Computed values

Within r2SCAN+rVV10, C<sub>3</sub>H<sub>7</sub>BaN<sub>3</sub>O<sub>3</sub>S<sub>3</sub> in P2<sub>1</sub>/c, No. 14 is found to have a principal component of the electric field gradient at the barium site of -3.25 ×10²¹ V/m², an EFG asymmetry (Ba) of 0.93, an absolute value of the nuclear quadrupole coupling constant of barium of 18.5 MHz and a highest NQR transition frequency for Ba of 10.5 MHz.